Calculated properties

[r2SCAN+rVV10] RbNiPaSe3 (rubidium nickel protactinium selenide) (#63): magnitude of the Ni quadrupole coupling constant = 10.6 MHz, highest nuclear quadrupole resonance frequency of nickel = 5.30 MHz
[r²SCAN] RhPdZnIn (Pmmm): magnitude of the In quadrupole coupling constant = 108 MHz, highest nuclear quadrupole resonance frequency of indium = 18.1 MHz
[r²SCAN] LaGaGe2 (lanthanum gallium germanide) (#123): magnitude of the Ga quadrupole coupling constant = 22.0 MHz, highest nuclear quadrupole resonance frequency of gallium = 11.0 MHz, Vzz(Ge) = 12.4 ×10²¹ V/m², ηQ(Ge) = 0.55, magnitude of the Ge quadrupole coupling constant = 58.7 MHz, highest nuclear quadrupole resonance frequency of germanium = 9.55 MHz
[r²SCAN] ordered Hf0.5Ti0.5MnIrAl (#115): magnitude of the Ti quadrupole coupling constant = 6.06 MHz, highest nuclear quadrupole resonance frequency of titanium = 1.29 MHz, Vzz(Mn) = -0.38 ×10²¹ V/m², magnitude of the Mn quadrupole coupling constant = 3.01 MHz, highest nuclear quadrupole resonance frequency of manganese = 0.839 MHz
[r²SCAN] MnCuAl2 intermetallic (#123): magnitude of the Cu quadrupole coupling constant = 16.8 MHz, highest nuclear quadrupole resonance frequency of copper = 8.40 MHz, Vzz(Al) = 1.30 ×10²¹ V/m², ηQ(Al) = 0.41, magnitude of the Al quadrupole coupling constant = 4.61 MHz, highest nuclear quadrupole resonance frequency of aluminum = 1.34 MHz
[r2SCAN+rVV10] RbCeCuSe3 (Cmcm): magnitude of the Cu quadrupole coupling constant = 1.40 MHz, highest nuclear quadrupole resonance frequency of copper = 0.710 MHz
[r2SCAN+U+rVV10] Ga2VBr8 (C2/m): magnitude of the V quadrupole coupling constant = 0.940 MHz, highest nuclear quadrupole resonance frequency of vanadium = 0.201 MHz
[r2SCAN+rVV10] Cs8Au4Br3Cl (R-3m): magnitude of the Cl quadrupole coupling constant = 0.106 MHz, highest nuclear quadrupole resonance frequency of chlorine = 0.053 MHz